## PtAgIr6 (space group P4/mmm)
HSE06 hybrid DFT results
unit cell volume: 115.6 Å³
number of atoms in the cell: 8

## orthorhombic Si₅C₃ (space group Amm2)
TM results
unit cell volume: 192.4 Å³
number of atoms in the cell: 16

## trigonal Sr₂Bi₂S₅ (space group P3̄m1)
vdW-DF-cx results
unit cell volume (Z = 1): 235.7 Å³

## stannite copper zinc germanium sulfide
LAK results
unit cell volume (16 atoms): 311.1 Å³

## trigonal Hf₂ZrC₂N (space group P3̄m1)
GGA-PBEsol results
unit cell volume (6 atoms): 72.95 Å³

## Zr2MoPd (space group P4/mmm)
DFT-LDA results
unit cell volume: 69.93 Å³
number of formula units Z: 1

## trigonal InGaAlP₃ (space group P3m1)
GGA-PBE results
unit cell volume: 136.1 Å³
number of formula units Z: 1

## monoclinic LaAuO₂(SeO₄) (space group P2/c)
r²SCAN+rVV10 results
unit cell volume (Z = 2): 290.5 Å³

## CuSb2 (space group Pa-3)
r²SCAN+rVV10 results
unit cell volume: 263.8 Å³
number of formula units Z: 4
volume per atom: 21.98 Å³

## orthorhombic WMoRu₂Co₄ (space group Amm2)
PET-OMat-S (machine-learned potential) results
unit cell volume: 199.2 Å³
number of atoms in the cell: 16

## monoclinic Y₃ScPt₄Ag₄ (space group Cm)
PET-MAD-S 1.6 (machine-learned potential) results
unit cell volume: 473.8 Å³
number of formula units Z: 2

## cubic GeV₄S₈ (space group F4̄3m)
r2SCAN meta-GGA results
unit cell volume: 939.6 Å³
number of atoms in the cell: 52